{"formula": "Bi2MnTi6", "sg": "P-62m", "xc": "DFT-r2SCAN", "magnitude of CQ(Bi) [MHz]": 153, "position of the highest-frequency peak in the bismuth NQR spectrum [MHz]": 25.5}